Within HSE06, C incorporated on the O sublattice (C_O) in X1-LSO (4e (0.29, 0.06, 0.3)) is found to have a transition level above valence band (+4/+3) of 1.43 eV, a transition level below conduction band (+4/+3) of 4.92 eV, a transition level above valence band (+3/+2) of 2.08 eV, a transition level below conduction band (+3/+2) of 4.27 eV, a transition level above valence band (-1/-2) of 4.26 eV and a transition level below conduction band (-1/-2) of 2.09 eV.

Within r²SCAN with HSE06 band edges, N on S's site in CuGaTeS (Cc) is found to have a transition level above valence band (0/-1) of 0.04 eV and a transition level below conduction band (0/-1) of 1.59 eV.

S incorporated on the N sublattice (S_N) in magnesium cyanamide (MgCN2) (P63/mmc, hexagonal) was studied in HSE06, where its transition level above valence band (+1/0) equals 2.77 eV, its transition level below conduction band (+1/0) equals 2.20 eV, its transition level above valence band (0/-1) equals 2.88 eV, its transition level below conduction band (0/-1) equals 2.09 eV, its transition level above valence band (-1/-2) equals 4.26 eV and its transition level below conduction band (-1/-2) equals 0.71 eV.

A Ba-site vacancy (V_Ba) in barium strontium oxide (Ba2SrO3) (Immm, orthorhombic) was studied in r²SCAN with HSE06 band edges, where its transition level above valence band (-1/-2) equals 0.70 eV and its transition level below conduction band (-1/-2) equals 2.85 eV.